Q: What does r2SCAN give for SrMgZn2Ga2 in P-3m1?
A: The Im ε$_{inter}$ at ħω = 0.5 eV is 54, the Im ε$_{inter}$ at ħω = 0.75 eV is 22, the Im ε$_{inter}$ at ħω = 1 eV is 18, the Im ε$_{inter}$ at ħω = 1.25 eV is 15, the Im ε$_{inter}$ at ħω = 1.5 eV is 18 and the Im ε$_{inter}$ at ħω = 2 eV is 27.

Q: What does r2SCAN give for Cu$_{2}$Au$_{4}$ZnIn in #166?
A: The Cu 3d contribution to N(E$_{F}$) in states per eV per Cu atom is 0.10, the Au 5d contribution to N(E$_{F}$) in states per eV per Au atom is 0.072, the Zn 3d contribution to N(E$_{F}$) in states per eV per Zn atom is 0.006, the In 5s contribution to N(E$_{F}$) in states per eV per In atom is 0.13 and the In 5p contribution to N(E$_{F}$) in states per eV per In atom is 0.38.

Q: What does PET-MAD-S 1.6 (machine-learned potential) give for Cs$_{2}$TaBr$_{6}$ in #225?
A: The min. optical phonon freq. at Γ (imag. as negative) is 36.64 cm^-1.

Task: estimate the r2SCAN result for SnSiGe$_{2}$ in #156 (ε$_{biax}$ = +3% in the (0001) plane).
Answer: unit cell dimension a 4.232 angstrom, lattice constant c 6.764 angstrom, volumetric mass density 4.624 g/cm3, mean nearest-neighbor separation 2.531 angstrom, shortest Si–neighbor distance in the first coordination shell 2.546 angstrom and longest Si–neighbour distance in the first coordination sphere 2.619 angstrom

Q: What does HSE06 give for V$_{3}$Te$_{4}$Se$_{2}$ in #156?
A: The calculated band gap E$_{g}$ is 0.00 eV.

Q: What does PET-OMAD-S (machine-learned potential) give for In$_{2}$Al$_{3}$GaP$_{6}$ in #8?
A: The E$_{f}$ is -0.23 eV per atom.

Task: estimate the r2SCAN+rVV10 result for K$_{3}$Ac$_{2}$BiSe$_{6}$ in #12.
Answer: average Bader volume of K 22.0 Å^3, average Bader volume of Bi 24.6 Å^3, average Bader volume of Ac 26.0 Å^3 and average Bader volume of Se 41.5 Å^3

Q: What does r2SCAN+U+rVV10 give for BaCrSn$_{2}$F$_{8}$ in #2?
A: The high-frequency edge of the phonon DOS is 547 cm^-1, the ω$_{LO}$,max at Γ is 547 cm^-1, the mean vibrational frequency is 216 cm^-1, the first-moment Debye temperature is 414 K, the maximum phonon gap is 18 cm^-1 and the vibrational energy at 0 K is 40.1 meV/atom.

Task: estimate the r2SCAN result for Au$_{2}$AsP$_{2}$ in #12.
Answer: atomic volume 20.1 A^3/atom

Q: What does HSE06 give for a neutral Cd interstitial in Cd$_{4}$SSe$_{3}$ in #6 (32-atom supercell, referenced to the pure elements) (remark: doubtful: it includes the strain energy of another functional's geometry)?
A: The E$_{form}$ is 2.32 eV.

Q: What does PET-OMat-S (machine-learned potential) give for Ni$_{3}$In$_{2}$ in #164 (remark: without LO-TO splitting)?
A: The highest phonon wavenumber at q = 0 (without LO–TO splitting) is 222 cm^-1.

Q: What does r2SCAN give for ReCo$_{2}$Ir in #63?
A: The site magnetic moment (max.) is 1.36 Bohr magnetons, the μ$_{0M}$ is 0.00 T, the magnitude of the spin polarization at the Fermi level is 0.00 % and the energy advantage of parallel spin alignment over the best alternative arrangement is -11 meV per magnetic atom.

Q: What does r2SCAN+rVV10 give for Nb$_{3}$VSe$_{8}$ in #160 (remark: the magnetic order is undecided)?
A: The site magnetic moment (max.) is 1.49 Bohr magnetons, the μ$_{0M}$ is 0.17 T, the magnitude of the spin polarization at the Fermi level is 58 % and the energy advantage of parallel spin alignment over the best alternative arrangement is 0.0 meV per magnetic atom.

Q: What does HSE06 give for B incorporated on the Si sublattice adjacent to antisite C on the Si sublattice in zinc-blende silicon carbide?
A: The (+/0) thermodynamic transition level above the valence band edge is 0.43 eV, the (+/0) thermodynamic transition level below the conduction band edge is 1.79 eV, the (0/-) thermodynamic transition level above the valence band edge is 0.93 eV and the (0/-) thermodynamic transition level below the conduction band edge is 1.30 eV.

Task: estimate the r2SCAN+rVV10 result for the Si-terminated La$_{2}$SiO$_{5}$ (010)–Au (001) interface (remark: this method failed a lab check: a work of adhesion's change between two substrates).
Answer: work of separation 0.71 J/m^2, W$_{adh}$ (upper limit 2 × metal surface energy) 0.71 J/m^2 and wetting angle 119 °

Q: What does r2SCAN give for Ca$_{2}$Ag$_{3}$InGe$_{4}$ in #115?
A: The real permittivity ε′ at 633 nm is 1.5 and the imaginary dielectric function ε$_{2}$(633 nm) is 17.

Task: estimate the r2SCAN result for PbTi$_{4}$(PO$_{4}$)$_{6}$ in #148.
Answer: hole eff. mass (ab plane) 14 m0 and hole mass parallel to the c-axis 8.8 m0

Q: What does r2SCAN+U give for La$_{4}$FeGa$_{3}$O$_{12}$ in #2?
A: The m$_{h}$* (9° from c) is 1.5 m0, the hole mass 10° off [1−10] is 2.1 m0 and the hole mass 6° off [110] is 3.1 m0.

Q: What does r2SCAN give for Sc$_{2}$MgPd$_{5}$ in #55?
A: The unscreened free-electron (Drude) plasma energy is 1.93 eV, the minimum unscreened plasma energy over polarizations is 1.67 eV, the lowest plasmon energy is 9.71 eV, the fraction of incident sunlight absorbed by an opaque specimen is 42 %, the visible transmittance T$_{vis}$ at a film thickness of 10 nm is 16 % and the spectral width of the hyperbolic regime is 0.00 eV.

Q: What does r2SCAN+rVV10 with HSE06 band edges give for Mg incorporated on the Al sublattice in Sr$_{3}$AlSb$_{3}$ in #64?
A: The (0/-) thermodynamic transition level above the valence band edge is 0.03 eV and the (0/-) thermodynamic transition level below the conduction band edge is 1.00 eV.

Task: estimate the HSE06 with spin–orbit coupling result for holes in AgCuCdSiSe4 in I-4.
Answer: (S²σ/τ)_max at T = 300 K 19 ×10¹⁰ W/(m K² s), (S²σ/τ)_max at T = 600 K 50 ×10¹⁰ W/(m K² s) and (S²σ/τ)_max at T = 900 K 73 ×10¹⁰ W/(m K² s)

Q: What does r2SCAN+rVV10 give for a film of BeSiN$_{2}$ (010) (Pna2$_{1}$) on HfO$_{2}$ (100) (P4$_{2}$/nmc)?
A: The work of separation is 2.03 J/m^2, the minimum interfacial distance is 1.65 angstrom and the interfacial dipole is 1.87 eV.

Q: What does r2SCAN+rVV10 give for a film of Cd (0001) (P6$_{3}$/mmc) on MgO (100) (Fm-3m)?
A: The minimum interfacial distance is 2.75 angstrom and the interfacial dipole is 0.749 eV.

Task: estimate the PET-OMAD-S (machine-learned potential) result for the Cd3SSeTe (10-10) surface in #186 (thickness t = 11.3 Å).
Answer: surface energy 0.23 J/m^2

Q: What does r2SCAN give for Al3GaP2As2 in Amm2 (-0.8% uniaxial strain along [100])?
A: The min. optical phonon freq. at Γ (imag. as negative) is 80.68 cm^-1, the direction-averaged optical dielectric constant is 8.351 and the zero-frequency electronic refractive index (directional average) is 2.890.

Task: estimate the r2SCAN+rVV10 result for Rb$_{3}$SbSe$_{4}$ in #217.
Answer: hull distance 11 meV/atom, cohesion energy 3.03 eV per atom, volumetric mass density 4.15 g/cm3 and SOC-corrected formation energy -1.020 eV per atom

Q: What does r2SCAN give for K$_{2}$BiNpO$_{6}$ in #225?
A: The hull distance is 36 meV/atom, the cohesion energy is 4.74 eV per atom, the volumetric mass density is 6.35 g/cm3 and the SOC-corrected formation energy is -2.185 eV per atom.

Task: estimate the r2SCAN result for La$_{6}$RuGe$_{2}$ in #189.
Answer: La 5d contribution to N(E$_{F}$) in states per eV per La atom 0.78, La 4f contribution to N(E$_{F}$) in states per eV per La atom 0.10, Ru 4d contribution to N(E$_{F}$) in states per eV per Ru atom 0.50, Ge 4s contribution to N(E$_{F}$) in states per eV per Ge atom 0.019 and Ge 4p contribution to N(E$_{F}$) in states per eV per Ge atom 0.16

Q: What does r2SCAN give for MgPt$_{4}$Ge$_{2}$ in #136?
A: The reflectance (λ = 450 nm) is 52 %, the reflectance (λ = 550 nm) is 56 %, the reflectance (λ = 633 nm) is 55 % and the reflectance (λ = 650 nm) is 55 %.

Experiment gives Al2TiO5 (Cmcm) a thermal conductivity of 2 W/(m K). Experiment gives Al2TiO5 (tialite, Cmcm) a thermal conductivity of 2 W/(m K) (ceramic, sintered at 1500 C, density only 2.9-3.0 g/cm3).
Q: What does r2SCAN give for aluminum titanate in #36 (absolute temperature 300 K)?
A: The a-axis lattice thermal conductivity is 5.1 W m⁻¹ K⁻¹, the κ$_{lat}$ (b axis) is 7.1 W m⁻¹ K⁻¹ and the κ$_{ph}$ ∥ c is 7.6 W m⁻¹ K⁻¹.

Task: estimate the r2SCAN result for NbNi$_{9}$Si$_{2}$ in #123.
Answer: bulk modulus K 235 GPa

Q: What does r2SCAN give for Ca$_{3}$Mg$_{7}$In$_{4}$ in #12?
A: The spectral width of the hyperbolic regime is 0.00 eV and the ⟨ε$_{2}$^inter⟩ (800–2500 nm) is 44.